[r2SCAN+rVV10] Y₁₀SiSb₅ in No. 26: net spin magnetisation including spin-orbit coupling = 1.03 μB per formula unit
[DFT-r2SCAN] Rb2YTe3O12 in R-3m: net spin magnetisation including spin-orbit coupling = 1.00 μB per formula unit